Calculated properties

Nb2BAs (P63/mmc) / MACE-MPA-0 (machine-learned potential) / cell volume V (Z = 2) 118.6 Å³ / volume per atom 14.82 Å³
ScPtCuSn (F-43m) / r2SCAN+D3(BJ)-ATM / cell volume V (16 atoms) 268.7 Å³
thortveitite-type Cd2As2O7 / MACE-MPA-0 (machine-learned potential) / cell volume V (Z = 2) 319.7 Å³ / volume per atom 14.53 Å³
AgBiNCl (R3m) / rev-vdW-DF2 / cell volume V (hexagonal axes) 235.3 Å³ / number of formula units Z 3
Cr4Zn2CO (P-3m1) / r²SCAN (remark: not the ground state; doubtful) / cell volume V (Z = 1) 85.25 Å³
ordered Mo0.5W0.5Si2 (Cmmm) / GGA-PBEsol / cell volume V (12 atoms) 160.0 Å³ / volume per atom 13.33 Å³
ordered Ga0.5Al0.5As (R3m) / r²SCAN / cell volume V (hexagonal axes, 24 atoms) 547.7 Å³
Ti2CSn MAX phase (P63/mmc) / GGA-PBE / cell volume V (8 atoms) 120.3 Å³ / volume per atom 15.03 Å³